First-principles data

## MnSnS$_{3}$ in Pnma
r2SCAN+rVV10 results
shear modulus: 22.5 GPa
Young's modulus E: 56.1 GPa
ν: 0.25
ρ$_{calc}$: 4.45 g/cc
bulk modulus −V(∂P/∂V): 33.8 GPa
universal anisotropy: 1.5

## YPt$_{7}$Sn$_{2}$Ge$_{2}$ in I4/mmm
DFT (r2SCAN) results
atomic volume: 20 Å3/atom

## tetragonal Cs2HgSnTe4 in I-42m, (110) facet
r2SCAN+rVV10 results
remark: may be polar
surface formation energy: 0.5 J/m²

## DyErAg$_{2}$Te$_{4}$ in Cmm2
r2SCAN+rVV10 results
energy separation ΔE to the next valence band: 0.15 eV

## Na3As-type Li$_{3}$P, mobile electrons
r2SCAN+SOC results
maximum S²σ/τ at room temperature: 4.7 ×10¹⁰ W/(m K² s)
maximum S²σ/τ at 600 K: 13 ×10¹⁰ W/(m K² s)
maximum S²σ/τ at 900 K: 23 ×10¹⁰ W/(m K² s)

## GaN, phosphorus replacing nitrogen next to phosphorus replacing nitrogen
hybrid DFT (HSE06) results
remark: shallow levels aren't counted
maximum stable defect charge q: 2 e
most negative stable charge state: 0 e

## In$_{2}$Al$_{2}$NP$_{3}$ in P3m1
DFT (r2SCAN) results
cell length a: 3.857 angstrom
c-axis length: 12.71 angstrom
ρ$_{calc}$: 3.962 g/cc
avg. NN distance r$_{NN}$: 2.305 angstrom

## Au(100) (Fm-3m) contact on Ca$_{4}$As$_{2}$O(001) (I4/mmm)
r2SCAN+rVV10 with HSE06 band edges results
remark: this method failed a lab check: a barrier's change between two metals on one substrate
n-type SBH: 0.864 eV
p-type SBH: 0.996 eV

## Nb2SeS in Pmm2, 1 + 1 superlattice
SOGGA results
DOS within ~0.4 eV of E$_{F}$: 0.578 states/eV per atom
VRH shear modulus G: 99.16 GPa
Young's modulus E in the Hill approximation: 251.5 GPa
Voigt-Reuss-Hill Poisson ratio ν$_{VRH}$: 0.268
longitudinal sound speed in the polycrystalline material: 6.392 km s⁻¹
transverse sound velocity v$_{t}$ of the polycrystalline aggregate: 3.598 km s⁻¹

## defect chalcopyrite HgIn$_{2}$Se$_{4}$
r2SCAN+SOC results
remark: The undoped crystal's own electrons and holes change the coefficient by 10 μV/K or more up to 10¹⁸ per cm³ at 900 K, and the second set's often at heavier doping and lower temperature too. Those values hang on the gap, and on giving electrons and holes the same relaxation time. r2SCAN usually makes a gap too narrow. HSE06 gives these bands a gap of 1.33 eV
undoped electrical conductivity over relaxation time along the a axis at 600 K: 0.00045 ×10¹⁸ per Ω m s
undoped electrical conductivity over relaxation time along the a axis at 900 K: 0.018 ×10¹⁸ per Ω m s
intrinsic c-axis conductivity normalised by the relaxation time τ at 600 K: 0.00033 ×10¹⁸ per Ω m s
intrinsic c-axis conductivity normalised by the relaxation time τ at 900 K: 0.014 ×10¹⁸ per Ω m s

## I4/mcm Co2B(110) on Fm-3m Rh(111)
r2SCAN+rVV10 results
work of interfacial separation: 4.87 J/m²
shortest nearest-neighbor distance across the interface: 2.38 angstrom
V$_{CPD}$: -0.236 eV

## CoRh$_{2}$Te$_{2}$ in Ibam
DFT (r2SCAN) results
plasma energy: 2.70 eV
root-mean-square Fermi velocity: 2.81 ×10⁵ m/s
product of resistivity and mean free path: 22.2 ×10⁻¹⁶ Ω m²
plasma frequency along the direction where it is lowest: 2.34 eV
highest plasma frequency ω$_{p}$ in any direction: 3.30 eV
ρ$_{0λ}$ along the best axis: 15.5 ×10⁻¹⁶ Ω m²

## Sr3Sc2Bi4 in C2/m, holes
r2SCAN+SOC results
remark: The undoped crystal's own electrons and holes change the coefficient by 10 μV/K or more up to 10¹⁸ per cm³ at 300 K, up to 10²⁰ at 600 K and up to 10²⁰ at 900 K, and the second set's often at heavier doping and lower temperature too. Those values hang on the gap, and on giving electrons and holes the same relaxation time. r2SCAN usually makes a gap too narrow
Seebeck coefficient S at room temperature and doping concentration 1e+18 cm⁻³: 338 μV/K
Seebeck coefficient S at room temperature and doping concentration 1e+19 cm⁻³: 319 μV/K
Seebeck coefficient S at room temperature and doping concentration 1e+20 cm⁻³: 146 μV/K

## I41/amd HfSiO4(110) on P42/mnm RuO2(100)
r2SCAN+rVV10 results
remark: this method missed its lab check
film-normal component of the film material's bulk static dielectric tensor: 11.4
electronic contribution to the film material's bulk dielectric constant along the normal: 3.66

## CSe in Pnma
DFT-LDA results
calculated band gap E$_{g}$: 2.7 eV

## InAlN$_{2}$ in Cm, neutral indium vacancy defect (site 3 of 3), supercell of 32 atoms
DFT (r2SCAN) results
net spin magnetic moment per cell: 3 μB
highest spin magnetic moment among all atomic sites: 0.649 μB